{"compound": "orthorhombic CuSnIrS4", "space_group": "No. 74", "method": "Boltzmann equation in r2SCAN+rVV10", "highest-to-lowest directional ratio of lattice thermal conductivity κ_l at 300 K obtained by solving the BTE with r2SCAN force constants": 1.18, "lattice contribution to the thermal conductivity along the least conducting axis at 300 K, calculated by solving the BTE with the r²SCAN functional [W/(m K)]": 9.04, "r2SCAN+vdW average phonon linewidth-to-frequency ratio at 300 K [%]": 1.0, "Tr(κ_L)/3 at 300 K from DFT (r2SCAN) and the Boltzmann transport equation [W/(m K)]": 9.63}
{"compound": "orthorhombic Cs2Hg2ZnSnSb4", "space_group": "No. 31", "method": "Boltzmann equation in r2SCAN", "remark": "without scattering by electrons; metallic, and in good metals electrons carry most of the heat; the lattice part leaves out scattering by electrons, so may be too high", "highest-to-lowest directional ratio of lattice thermal conductivity κ_l at 300 K obtained by solving the BTE with r2SCAN force constants": 1.59, "lattice contribution to the thermal conductivity along the least conducting axis at 300 K, calculated by solving the BTE with the r²SCAN functional [W/(m K)]": 0.45, "mean phonon thermal conductivity at 300 K calculated with the r2SCAN functional [W/(m K)]": 0.54}